DFT results

[r2SCAN] ScPd5Si [P4/mmm]: shear modulus = 69.6 GPa, Young's modulus of elasticity = 184 GPa, Poisson's ratio σ = 0.32, density ρ = 9.29 g/cm^3, bulk modulus (K) = 170 GPa, elastic anisotropy (universal index) = 0.38
[r2SCAN+rVV10] Mg2SeBr2 [R-3m]: incompressibility = 29 GPa